| Compound | Symmetry | Functional | Remark | Result |
|---|---|---|---|---|
| Mn8SeTe7 | P3m1 | GGA-PBEsol | not the ground state | unit cell volume 475.7 Å³; number of formula units Z 1; volume per atom 29.73 Å³ |
| Sr₃Ho₄O₉ | R32 | r²SCAN | - | unit cell volume (hexagonal axes) 762.7 Å³; number of atoms in the cell 48 |
| WMoS2Te2 | Cm | PET-OMAD-S+D3(BJ) (machine-learned potential) | - | unit cell volume 241.4 Å³; number of formula units Z 2 |
| Cu₂ZnPbS₄ | Pmn2₁ | WC | - | cell volume (16 atoms) 327.3 Å³ |
| Ca₃SiN₃ | R-3 | HSE06 | - | unit cell volume (hexagonal axes) 646.6 Å³; number of atoms in the cell 42 |
| ilmenite-type CuVO₃ | R-3 | r²SCAN+rVV10 | - | unit cell volume (hexagonal axes, Z = 6) 291.9 Å³; volume per atom 9.730 Å³ |
| HgGa4Sb4S | R3m | HSE06 | - | unit cell volume (hexagonal axes) 851.8 Å³; number of atoms in the cell 30 |
| TiV₂Mn | Immm | r²SCAN+rVV10 | - | unit cell volume 104.6 Å³; number of atoms in the cell 8; volume per atom 13.07 Å³ |
| Mg₂Cu₃P | R-3m | r²SCAN | - | unit cell volume (hexagonal axes) 250.4 Å³; number of formula units Z 3; volume per atom 13.91 Å³ |
| CeRhSn | P-62m | r²SCAN | - | unit cell volume 197.4 Å³; number of atoms in the cell 9 |
| TaAlCo₂Cu₂ | Imm2 | PET-OMat-S (machine-learned potential) | - | unit cell volume (Z = 2) 153.0 Å³ |
| LuSeI | Pmmn | vdW-DF3-opt2 | - | cell volume (Z = 2) 197.3 Å³ |
| Cd₅ZnS₆ | P3m1 | CHGNet 0.3.0 (machine-learned potential) | - | cell volume V (12 atoms) 303.0 Å³; volume per atom 25.25 Å³ |
| MnAlO₂Cl₂ | Pmm2 | rVV10 | - | unit-cell volume 94.60 Å³; number of atoms in the cell 6 |
| TlHg₂InTe₄ | I-42m | GGA-PBE | - | volume of the conventional unit cell (16 atoms) 652.3 Å³; volume per atom 40.77 Å³ |
| ZnB₂N₂ | P-3m1 | r²SCAN+rVV10 | - | unit cell volume (10 atoms) 104.3 Å³; volume per atom 10.43 Å³ |
| Co2AlSi2 | P-3m1 | LDA | - | cell volume V (5 atoms) 58.70 Å³ |
| CaRh3InGe | P-6m2 | HISS+SOC | - | cell volume V (Z = 1) 110.4 Å³ |
| EuSrAg₂As₂ | P-3m1 | GGA-PBEsol | - | unit cell volume (6 atoms) 139.5 Å³ |
| Ca2AlTaO6 | P21/c | r²SCAN | - | unit cell volume (Z = 2) 221.2 Å³; volume per atom 11.06 Å³ |
| Zr2CN | Fd-3m | PET-MAD-S 1.6 (machine-learned potential) | - | cell volume 805.8 Å³; number of formula units Z 16 |
| ordered Ba₀.₅Sr₀.₅O | Pmma | rigid-ion Morse (force field) | - | cell volume (8 atoms) 153.1 Å³; volume per atom 19.14 Å³ |
| InAlB₂N₄ | Pm | MS1 | - | unit cell volume 72.58 Å³; number of formula units Z 1; volume per atom 9.073 Å³ |
| CaPt₂Au₃ | P6/mmm | r²SCAN | - | unit cell volume 117.7 Å³; number of atoms in the cell 6; volume per atom 19.62 Å³ |
| rhombohedral CsGeBr₃ | R3m | LAK | - | unit cell volume (hexagonal axes, Z = 3) 564.3 Å³; volume per atom 37.62 Å³ |
| NaNbMoO₆ | Cm | optB86b-vdW | - | cell volume V 246.1 Å³; number of atoms in the cell 18 |
| PdAuRe₂N₄ | P-6m2 | r²SCAN | - | volume of the unit cell 91.36 Å³; number of formula units Z 1 |
| KC2O2N5 | P-1 | r²SCAN | - | volume of the unit cell 520.4 Å³; number of atoms in the cell 40 |
| Ni5Ag3 | Cmmm | r²SCAN | - | unit cell volume 208.0 Å³; number of atoms in the cell 16 |
| Hf₃N₄ | Pnma | PET-MAD-S 1.6+D3(BJ) (machine-learned potential) | - | cell volume V (Z = 4) 333.8 Å³ |
| SnSiO4 | I-4 | LAK | - | cell volume V 214.5 Å³; number of formula units Z 2; volume per atom 17.87 Å³ |
| SrPdCu4 | P-6m2 | GGA-PBEsol | - | volume of the conventional unit cell 94.62 Å³; number of formula units Z 1; volume per atom 15.77 Å³ |